YTiVIr2 in I-4m2 by HSE03 -> cell volume 183.7 Å³, number of atoms in the cell 10
CaZnP in C2/m by GGA-PBEsol -> volume of the unit cell 245.8 Å³, number of atoms in the cell 12
LaBiV2O8 in I-4m2 by PET-MAD-S 1.6+D3(BJ) (machine-learned potential) -> cell volume V 349.9 Å³, number of atoms in the cell 24
Ba2CeAg2S5 in C2/m by r²SCAN+rVV10 -> volume of the unit cell 503.8 Å³, number of formula units Z 2, volume per atom 25.19 Å³
monoclinic KClO3 in P21/m by GGA-PBE -> volume of the unit cell 189.2 Å³, number of formula units Z 2, volume per atom 18.92 Å³
Fe7In(P2O7)4 in P1 by r²SCAN+U -> volume of the unit cell 502.5 Å³, number of atoms in the cell 44
Sc2InGaN4 in Amm2 by HSE -> unit-cell volume 223.0 Å³, number of formula units Z 2, volume per atom 13.94 Å³
Fe4B6O13 in P6_3mc by r²SCAN+U -> volume of the unit cell 399.7 Å³, number of atoms in the cell 46
RbLuSe2 in R-3m by r²SCAN+rVV10 -> volume of the unit cell (hexagonal axes) 346.6 Å³, number of formula units Z 3, volume per atom 28.88 Å³
TiW5 in P-3m1 by HSE -> unit-cell volume 94.19 Å³, number of formula units Z 1
Mg2Pd3Ga in P-3m1 by PET-OMAD-S (machine-learned potential) -> unit cell volume 89.59 Å³, number of atoms in the cell 6, volume per atom 14.93 Å³
Ta3VPt4 in I4/mmm by r²SCAN -> volume of the unit cell 250.1 Å³, number of atoms in the cell 16